First-principles data

formula; symmetry; case; method; result; experiment
Zn(OH)2·3H2O; P1; -; r2SCAN+rVV10; ΔEf -1.13 eV per atom; -
TaWSe2Te2; P3m1; -; rSCAN; calculated E_gap 0.00 eV; -
half-Heusler LiMgSb; -; -; r2SCAN meta-GGA; volume 24.3 A^3/atom; -
NbTiCN; P3m1; on the lattice of NbWCN; r2SCAN meta-GGA; "N(E) within ~0.2 eV of EF 0.647 states/eV per atom; average vF 2.492 10⁵ m/s"; -
rock-salt SrS; Fm-3m; at 2 GPa; GW (G0W0 from PBE); calculated E_gap 3.78 eV; SrS (face-centred cubic, Fm-3m) at ambient pressure: band gap 4.3 eV
MgPd2Si; Fm-3m; -; r2SCAN, for the best-conducting or the mean polarisation; lowest plasmon energy (best-conducting or mean polarization) 17.32 eV; -
β-cristobalite silicon dioxide; I-42d; -; r2SCAN+D3(BJ); calculated E_gap 6.58 eV; SiO2 (phase not stated): band gap 9.0 eV (indirect)
cesium tetraiodocadmate; C2221; -; HSE06 hybrid DFT; calculated direct gap Eg^dir 4.08 eV; -